Calculated properties

formula & space group & functional & remark & onset of direct absorption at 1 per μm [eV] & calculated onset above band gap [eV] & onset of direct absorption at 10 per μm [eV] & direct absorption at 589 nm [per μm] & efficiency of an ideal solar cell 0.5 μm thick by direct absorption [%] \\
\hline
monoclinic Ho(SO$_{4}$)(OH) & P2$_{1}$/c & r²SCAN shifted to the HSE06 gap & 4f levels left out & 7.91 & 0.22 & 8.14 & 0.00 & 0.0 \\
monoclinic Na$_{4}$InSbO$_{6}$ & C2 & r²SCAN shifted to the HSE06 gap & - & 4.57 & 0.46 & 5.00 & 0.00 & 0.0 \\
triclinic C$_{4}$H$_{14}$F$_{6}$N$_{8}$S$_{2}$Si & P-1 & r²SCAN+rVV10 shifted to the HSE06 gap & - & 4.33 & 0.00 & 4.50 & 0.00 & 0.0 \\
BaZnOSe & Cmcm & r²SCAN shifted to the HSE06 gap & - & 3.38 & 0.37 & 4.23 & 0.00 & 2.4 \\
RbAuF2 & P63/mmc & r²SCAN shifted to the HSE06 gap + SOC & - & 5.44 & 1.15 & 5.57 & 0.00 & 0.0 \\
SmHoO2Se & P21/m & r²SCAN shifted to the HSE06 gap & 4f levels left out & 3.86 & 0.29 & 4.47 & 0.00 & 0.2 \\
orthorhombic Ag$_{2}$InF$_{5}$ & Cmcm & r²SCAN shifted to the HSE06 gap & - & 3.48 & 0.48 & 5.96 & 0.00 & 1.2 \\
orthorhombic KHoZnSe$_{3}$ & Cmcm & r²SCAN+rVV10 shifted to the HSE06 gap & 4f levels left out & 3.18 & 0.19 & 3.69 & 0.00 & 2.7 \\
triclinic C$_{13}$H$_{14}$BrNO$_{3}$S & P-1 & r²SCAN+rVV10 shifted to the HSE06 gap & - & 5.00 & 0.03 & 5.13 & 0.00 & 0.0 \\
tetragonal Cs$_{2}$GeCl$_{5}$F & I4mm & r²SCAN+rVV10 shifted to the HSE06 gap & - & 4.40 & 0.53 & 5.00 & 0.00 & 0.0 \\
CsZn₄BO₁₁P₂ & P2₁/m, #11 & r²SCAN shifted to the HSE06 gap & - & 6.25 & 0.78 & 6.98 & 0.00 & 0.0 \\
rhombohedral CaCoF$_{6}$ & R-3 & r²SCAN+U shifted to the HSE06 gap & - & 3.86 & 0.17 & 4.76 & 0.00 & 0.1 \\
monoclinic Cs$_{2}$RbKI$_{4}$ & P2/m & r²SCAN+rVV10 shifted to the HSE06 gap & - & 4.95 & 0.02 & 5.54 & 0.00 & 0.0 \\
triclinic Sn$_{2}$Ge$_{2}$O$_{7}$ & P-1 & r²SCAN shifted to the HSE06 gap & - & 3.30 & 0.21 & 3.86 & 0.00 & 2.4 \\
monoclinic Pr$_{3}$Si$_{2}$O$_{8}$Cl & C2/c & r²SCAN shifted to the HSE06 gap & 4f levels left out & 7.07 & 0.30 & 7.39 & 0.00 & 0.0 \\
monoclinic strontium copper tungstate (Sr$_{2}$CuWO$_{6}$) & C2/m & r²SCAN shifted to the HSE06 gap & - & 3.90 & 0.04 & 4.45 & 0.00 & 0.1 \\
trigonal KCaTbBr$_{6}$ & P-31c & r²SCAN+rVV10 shifted to the HSE06 gap & 4f levels left out & 5.77 & 0.07 & 5.87 & 0.00 & 0.0 \\
Ca3SnCl8 & R-3m & r²SCAN+rVV10 shifted to the HSE06 gap & - & 4.69 & 0.30 & 4.70 & 0.00 & 0.0 \\
CsK2PbCl5 & Immm & r²SCAN+rVV10 shifted to the HSE06 gap & - & 4.09 & 0.11 & 4.09 & 0.00 & 0.0 \\
monoclinic LaMoBO$_{6}$ & P2$_{1}$/c & r²SCAN shifted to the HSE06 gap & - & 5.39 & 0.28 & 5.55 & 0.00 & 0.0 \\
rhombohedral H$_{3}$SI & R3m & r²SCAN+rVV10 shifted to the HSE06 gap & - & 4.80 & 0.05 & 4.93 & 0.00 & 0.0 \\
orthorhombic Y$_{3}$AmV$_{4}$O$_{16}$ & C222 & r²SCAN shifted to the HSE06 gap & - & 2.94 & 0.03 & 4.91 & 0.00 & 1.6 \\
monoclinic K$_{3}$Al(PO$_{4}$)$_{2}$ & C2/m & r²SCAN shifted to the HSE06 gap & - & 8.17 & 1.14 & 9.02 & 0.00 & 0.0 \\
orthorhombic C$_{7}$H$_{16}$N$_{2}$O & P2$_{1}$2$_{1}$2 & r²SCAN+rVV10 shifted to the HSE06 gap & - & 6.41 & 0.12 & 7.07 & 0.00 & 0.0 \\
orthorhombic ZnCo$_{3}$F$_{8}$ & C222 & r²SCAN+U shifted to the HSE06 gap & - & 5.14 & 0.24 & 7.14 & 0.00 & 0.0 \\
monoclinic Ba$_{2}$HOAt & C2/m & r²SCAN+rVV10 shifted to the HSE06 gap & - & 4.25 & 0.14 & 4.37 & 0.00 & 0.0 \\
rhombohedral Na$_{3}$Ho$_{3}$HfS$_{8}$ & R-3m & r²SCAN shifted to the HSE06 gap & 4f levels left out & 3.23 & 0.36 & 3.82 & 0.00 & 2.9 \\
C9H6N6 & P-1 & r²SCAN+rVV10 shifted to the HSE06 gap & - & 4.51 & 0.19 & 4.65 & 0.00 & 0.0 \\
orthorhombic CsLuMgSe$_{3}$ & Cmcm & r²SCAN+rVV10 shifted to the HSE06 gap & - & 3.44 & 0.10 & 4.07 & 0.00 & 1.4 \\
monoclinic BaYBr$_{5}$ & C2/c & r²SCAN+rVV10 shifted to the HSE06 gap & - & 4.73 & 0.13 & 4.86 & 0.00 & 0.0 \\
triclinic C$_{17}$H$_{15}$N$_{3}$O$_{4}$S & P-1 & r²SCAN+rVV10 shifted to the HSE06 gap & - & 2.97 & 0.04 & 3.13 & 0.00 & 4.8 \\
triclinic C$_{3}$H$_{5}$NS$_{2}$ & P-1 & r²SCAN+rVV10 shifted to the HSE06 gap & - & 3.93 & 0.10 & 4.25 & 0.00 & 0.1 \\